At the DFT-r2SCAN level, Y3RuIn (Fmmm) shows a ρλ figure of merit along the worst transport axis of 30.7 ×10⁻¹⁶ Ω m². According to DFT-r2SCAN, BaNi5Ge3 (Cmcm) has a ρλ figure of merit along the worst transport axis of 27.5 ×10⁻¹⁶ Ω m². At the DFT-r2SCAN level, ScZr2P2 (P4/mbm) shows a ρλ figure of merit along the worst transport axis of 60.8 ×10⁻¹⁶ Ω m². At the DFT-r2SCAN level, Hf5Mn4Al (P4/mmm) shows a ρλ figure of merit along the worst transport axis of 120 ×10⁻¹⁶ Ω m². According to DFT-r2SCAN, MnPd5Ga (P4/mmm) has a ρλ figure of merit along the worst transport axis of 19.2 ×10⁻¹⁶ Ω m². At the r²SCAN+rVV10 level, Cu3GaTe4 (R3m) shows a ρλ figure of merit along the worst transport axis of 31.5 ×10⁻¹⁶ Ω m². At the DFT-r2SCAN level, CaTi2Ir2 (I4/mmm) shows a ρλ figure of merit along the worst transport axis of 17.4 ×10⁻¹⁶ Ω m². According to r²SCAN+rVV10, ZrTi2Se6 (C2/m) has a ρλ figure of merit along the worst transport axis of 923 ×10⁻¹⁶ Ω m². According to DFT-r2SCAN, ScNi15Ge4 (P4/mmm) has a ρλ figure of merit along the worst transport axis of 39.4 ×10⁻¹⁶ Ω m² and a charge-current spin polarization P_j of 6 %. At the DFT-r2SCAN level, Sr3Pt8Ge (R3m) shows a ρλ figure of merit along the worst transport axis of 18.8 ×10⁻¹⁶ Ω m². At the DFT-r2SCAN level, Sr2AgGa3Sn4 (P-4m2) shows a ρλ figure of merit along the worst transport axis of 110 ×10⁻¹⁶ Ω m². According to DFT-r2SCAN, SrY4In5 (P4/mmm) has a ρλ figure of merit along the worst transport axis of 43.3 ×10⁻¹⁶ Ω m².